## tetragonal InLa₂Ge₂ [#127]
r2SCAN meta-GGA results
reflectance (450 nm): 50 %
reflectance (550 nm): 54 %
reflectance (633 nm): 55 %
reflectance (650 nm): 55 %

## tetragonal Sn₃ZnPt₁₂ [#123]
r2SCAN meta-GGA results
reflectance (450 nm): 61 %
reflectance (550 nm): 63 %
reflectance (633 nm): 63 %
reflectance (650 nm): 63 %